First-principles data

DyCu6O8Cl (Fm-3m) | DFT (r2SCAN) | distance to the convex hull: 0.0 meV per atom | total DOS at the Fermi energy: 0.11 per eV per atom | unrenormalized Sommerfeld coefficient γ0: 4.2 mJ/(mol K²) | density: 6.08 g cm⁻³ | net magnetic moment excluding 4f moments: 2 μB per formula unit